- Pt8YSr3 (space group R3m, rhombohedral): r²SCAN product of resistivity and electron mean free path along the least favourable axis 12.6 ×10⁻¹⁶ Ω m²
- Sc2SeO6 (space group P321): HSE calculated Eg^dir 4.36 eV, calculated band gap with SOC 4.24 eV